Simulation summary

We ran DFT-HSE06 on Ta2Mo5 (C2/m, no. 12) and found that its Debye temperature from elastic wave velocities is 408.5 K.

We ran DFT-r2SCAN on ScFeIrRh (F-43m, no. 216) and found that its Debye temperature from elastic wave velocities is 363.5 K.

We ran DFT-PBEsol on La3Ni2Ge2 (Immm) and found that its Debye temperature from elastic wave velocities is 201.2 K.

We ran DFT-PBEsol on ZrRu2Zn (P4/mmm) and found that its Debye temperature from elastic wave velocities is 359.5 K.

When CrFeIr2 (Pmmm) is calculated with DFT-PBEsol, the Debye temperature from elastic wave velocities is 462.2 K.

We ran DFT-HSE06 on MgSc2O (R-3m, no. 166) and found that its Debye temperature from elastic wave velocities is 498.0 K.

We ran DFT-PBEsol on BaPtSeO6 (P312, no. 149) and found that its Debye temperature from elastic wave velocities is 355.0 K.

When Cd2SrWO6 (C2/m) is calculated with Hartree-Fock, the Debye temperature from elastic wave velocities is 365.0 K.

We ran DFT-PBEsol on MgSnPAs (Cc, no. 9) and found that its Debye temperature from elastic wave velocities is 273.9 K.

When PtAsTe (Pmn2_1, no. 31) is calculated with DFT-PBEsol, the Debye temperature from elastic wave velocities is 216.8 K.

When InGaAlN3 (Cmc2_1, no. 36) is calculated with PET-MAD-S 1.6 (machine-learned potential), the Debye temperature from elastic wave velocities is 576.9 K.

When TaRh (P4/mmm, no. 123) is calculated with HSE12, the Debye temperature from elastic wave velocities is 327.8 K.